First-principles data

LDA predicts that CaBi$_2$O$_4$ in No. 12 has a unit-cell volume of 233.6 Å³ and a number of formula units Z of 2. SevenNet-0 (machine-learned potential) predicts that K$_2$AgFeF$_6$ in No. 225 (remark: not the ground state) has a cell volume V (Z = 4) of 665.2 Å³. GGA-PBE gives TiReB in No. 69 a unit cell volume of 282.9 Å³, a number of formula units Z of 8 and a volume per atom of 11.79 Å³. r²SCAN gives BeZn$_5$S$_4$Se$_2$ in No. 156 a unit cell volume of 236.3 Å³ and a number of atoms in the cell of 12. LAK gives CaPdAl$_2$Ge in No. 42 a unit cell volume of 387.4 Å³, a number of formula units Z of 4 and a volume per atom of 19.37 Å³. r²SCAN+rVV10 predicts that TiIrRhSn in No. 119 has a cell volume V of 123.8 Å³ and a number of formula units Z of 2. r²SCAN+rVV10 predicts that K$_3$H$_2$I$_3$ in No. 12 has a unit cell volume (16 atoms) of 587.5 Å³ and a volume per atom of 36.72 Å³. PET-OMat-S (machine-learned potential) predicts that MgMn$_6$Ga$_3$As$_3$ in No. 187 has a unit cell volume (Z = 1) of 186.5 Å³.